First-principles data

r2SCAN run on ZrAl8C7 (R-3m) finished: interband transition threshold = 1.33 eV, solar absorptance α_s (opaque) = 71 %, light transmittance τ_v of a 10 nm layer = 53 %, width of the hyperbolic frequency range = 0.00 eV, avg. Im ε_inter for λ from 800 to 2500 nm = 0.73
r2SCAN run on SrCaSn (P6_3/mmc) finished: interband transition threshold = 0.57 eV, solar absorptance α_s (opaque) = 54 %, light transmittance τ_v of a 10 nm layer = 19 %, width of the hyperbolic frequency range = 0.00 eV, avg. Im ε_inter for λ from 800 to 2500 nm = 6.0